PBE+D3(BJ) predicts that a sheet of HfSSe (two layers, parallel, S over Se) has an adhesion energy between the two layers of 0.269 J/m2. r2SCAN+rVV10 gives elpasolite ScKCs2Cl6 a calculated band gap of 4.54 eV. DFT-r2SCAN predicts that SnTi2Sb3 in Fmm2 has a spectral width of the hyperbolic region of 0.00 eV, a C*_ab of 1, a lightness L* of 79, an a* value of 0.00, a CIE b* of 0.00 and a smallest principal plasma frequency ħω_p of 2.69 eV. DFT-r2SCAN predicts that K5Co8S10 in P1 has a maximum on-site magnetic moment of 2.18 μB, a saturation magnetisation μ_0M_s of 0.12 T and a lowest energy among non-FM spin configurations, referenced to FM of -86.7 meV per magnetic atom. DFT-r2SCAN predicts that CuF3 in R-3c has a maximum on-site magnetic moment of 1.13 μB, a saturation magnetisation μ_0M_s of 0.00 T and a lowest energy among non-FM spin configurations, referenced to FM of -156 meV per magnetic atom. r2SCAN+rVV10, from the optical spectrum predicts that Y5C3 in R-3m has a Drude plasma energy ħω_p of 1.72 eV. time-dependent LDA gives Pt2Ir3B in R3m a main EELS peak energy (TDDFT) of 32.6 eV. DFT-HSE06 gives ZrPbBa2O6 in P4/mbm a calculated direct gap E_g^dir of 1.89 eV and a calculated band gap with SOC of 1.87 eV.